DFT results

CaMnC (calcium manganese carbide) in P4/nmm, no. 129, double counting: fixed, kelvin: 600 / r2SCAN+DMFT at 600 K with a fixed double counting / share of the density of states projected onto magnetic ions at the poorer gap edge in dynamical mean-field theory (0 if there is no gap or a wide band sets it): 0.00 %
Zr3Ti3MnSb2 (zirconium titanium manganese antimonide) in P-62m, no. 189, double counting: fixed, bands: pbesol, kelvin: 600 / PBEsol+DMFT at 600 K with a fixed double counting / share of the density of states projected onto magnetic ions at the poorer gap edge in dynamical mean-field theory (0 if there is no gap or a wide band sets it): 0.00 %
Mn3AlC2 in P63/mmc, double counting: fixed, bands: r2scan, kelvin: 600 / r2SCAN+DMFT at 600 K with a fixed double counting / share of the density of states projected onto magnetic ions at the poorer gap edge in dynamical mean-field theory (0 if there is no gap or a wide band sets it): 0.00 %
Mn2FeAl intermetallic in Imm2, no. 44 / r2SCAN+DMFT at 600 K with a fixed double counting / share of the density of states projected onto magnetic ions at the poorer gap edge in dynamical mean-field theory (0 if there is no gap or a wide band sets it): 0.00 %
MgV4O5 (magnesium vanadium oxide) in I4/m, no. 87, double counting: following, kelvin: 600 / r2SCAN+DMFT at 600 K / share of the density of states projected onto magnetic ions at the poorer gap edge in dynamical mean-field theory (0 if there is no gap or a wide band sets it): 92 %
HoVO3 (holmium vanadium oxide) in Pnma, no. 62 / r2SCAN+DMFT at 600 K (remark: 4f levels left out) / share of the density of states projected onto magnetic ions at the poorer gap edge in dynamical mean-field theory (0 if there is no gap or a wide band sets it): 83 %
NbFe2 intermetallic in Fd-3m, no. 227, double counting: fixed, bands: pbesol, kelvin: 300 / PBEsol+DMFT at 300 K with a fixed double counting / share of the density of states projected onto magnetic ions at the poorer gap edge in dynamical mean-field theory (0 if there is no gap or a wide band sets it): 0.00 %
MnFeB2 (manganese iron boride) in P21/m, no. 11, double counting: fixed, bands: pbesol, kelvin: 600 / PBEsol+DMFT at 600 K with a fixed double counting / share of the density of states projected onto magnetic ions at the poorer gap edge in dynamical mean-field theory (0 if there is no gap or a wide band sets it): 0.00 %